Computed values

| Compound | Symmetry | System | Functional | Result |
|---|---|---|---|---|
| hexagonal Ba2InAlO5 | P63/mmc, no. 194 | (0001) surface plane, terminated by half a plane of BaO, with Al beneath | r²SCAN | filled surface-state position with respect to the VB maximum 0.24 eV; direction-averaged surface stress (tensile positive) 0.2 N/m |
| monoclinic La6CN2 | C2/m, no. 12 | - | r2SCAN+rVV10 | free-carrier plasma frequency 2.59 eV; rms Fermi velocity ⟨v_F²⟩^(1/2) 3.63 ×10⁵ m/s; resistivity–mean free path product (ρλ) 28.8 ×10⁻¹⁶ Ω m²; minimum plasma frequency 1.91 eV; maximum plasma frequency 2.92 eV; ρ × λ (best axis) 22.8 ×10⁻¹⁶ Ω m² |
| Y4Ga2O9 | Pbcn | - | r²SCAN | c-axis electron effective mass 0.40 m0; conduction-band effective mass along b 0.41 m0; effective electron mass in the a direction 0.43 m0 |
| orthorhombic LiB13C2 | Imma, no. 74 | evaluated at temperature T = 600 K | r²SCAN | lattice contribution to the thermal conductivity along a within one grain of size 100 nm 9.3 W m⁻¹ K⁻¹; phonon thermal conductivity in the b direction inside one 100 nm grain 7.0 W m⁻¹ K⁻¹; lattice contribution to the thermal conductivity along c within one grain of size 100 nm 8.6 W m⁻¹ K⁻¹ |